{"formula": "Zn₉Ga₂Al", "sg": "P4/mmm", "case": "neutral zinc vacancy defect, site 2e at 0 0.5 0.5, Zn-rich", "xc": "r²SCAN", "unrelaxed formation energy [eV]": 0.25}